PBEsol run on Ta4Ru2NiAl9 (P4mm) finished: cell volume V (16 atoms) = 240.1 Å³, volume per atom = 15.00 Å³
PET-OMat-S (machine-learned potential) run on FeRuCe2Si2 (P-4m2, tetragonal) finished: unit cell volume (6 atoms) = 114.8 Å³
HSE06 run on Bi8Mg4EuSr3 (Amm2, orthorhombic) finished: conventional cell volume = 1017 Å³, number of atoms in the cell = 32, volume per atom = 31.78 Å³
PBEsol run on Ni3Co5 (Cmmm, orthorhombic) finished: cell volume (16 atoms) = 166.0 Å³
HSE06 run on KAsF6 (R-3, rhombohedral) finished: unit-cell volume (hexagonal axes, 24 atoms) = 451.4 Å³
r2SCAN+SOC run on Ti2TaZrSi4 (Pm, monoclinic) finished: unit-cell volume = 124.6 Å³, number of formula units Z = 1
SevenNet-0+D3(BJ) (machine-learned potential) run on anatase-type SnO2 finished: unit cell volume = 168.0 Å³, number of formula units Z = 4
PBE run on Cr2LiAs3 (P6_3/mcm, hexagonal) finished: cell volume V (12 atoms) = 200.3 Å³
r2SCAN run on SiO2 (Pmc2_1, orthorhombic) finished: volume of the conventional unit cell = 301.1 Å³, number of atoms in the cell = 18
r2SCANh run on BiBa2SbO6 (R-3, rhombohedral) finished: volume of the conventional unit cell (hexagonal axes) = 467.7 Å³, number of atoms in the cell = 30
PBE0 run on ScGaO3 (C2/m) finished: volume of the conventional unit cell = 235.6 Å³, number of formula units Z = 4, volume per atom = 11.78 Å³
r2SCAN run on CeCu2Ge2 (I4/mmm) finished: unit cell volume = 175.6 Å³, number of formula units Z = 2
r2SCAN run on Zr32C31 (Pm-3m) finished: unit cell volume (63 atoms) = 837.3 Å³, volume per atom = 13.29 Å³
PET-MAD-S 1.6 (machine-learned potential) run on Pb3MgS2Se2 (R3m, rhombohedral) finished: unit-cell volume (hexagonal axes, Z = 3) = 618.7 Å³, volume per atom = 25.78 Å³
r2SCAN run on ZrScN2 (P4/mmm, tetragonal) finished: conventional cell volume = 46.76 Å³, number of formula units Z = 1, volume per atom = 11.69 Å³
rev-vdW-DF2 run on cubic BaF2 (Fm-3m, cubic) finished: unit cell volume = 237.5 Å³, number of atoms in the cell = 12